[DFT-r2SCAN] trigonal BaSi2 in P-3m1: unit cell volume = 76.67 Å³, number of atoms in the cell = 3
[MACE-MPA-0 (machine-learned potential)] MnFePdNi5 in P4/mmm: unit cell volume = 95.95 Å³, number of formula units Z = 1
[DFT-PBEsol] Zr2Ta2WC5 in C2/m: unit cell volume (20 atoms) = 227.8 Å³
[HSE03] Hf4GaO8 in F-43m: unit cell volume = 785.3 Å³, number of atoms in the cell = 52
[DFT-PBEsol] Hf2Sb in Fmmm: unit cell volume = 513.1 Å³, number of formula units Z = 8
[r²SCAN+rVV10] Cs2MgS2 in Ibam: unit cell volume (20 atoms) = 656.2 Å³, volume per atom = 32.81 Å³
[DFT-PBEsol] TlSe-type TlInTe2 in I4/mcm: unit cell volume (Z = 4) = 503.8 Å³, volume per atom = 31.49 Å³
[SCAN] Ta5VCN2 in P3m1: unit cell volume (Z = 1) = 116.0 Å³, volume per atom = 12.89 Å³
[r²SCAN+rVV10] KGeBr3 in Pna21: unit cell volume (Z = 4) = 642.6 Å³
[DFT-r2SCAN] AuAgCl6 in P312: unit cell volume (8 atoms) = 189.7 Å³
[DFT-r2SCAN] usovite (Ba2CaMgAl2F14): unit cell volume (Z = 4) = 1028 Å³
[HISS] MnP-type PdSi in Pnma: unit cell volume = 115.7 Å³, number of atoms in the cell = 8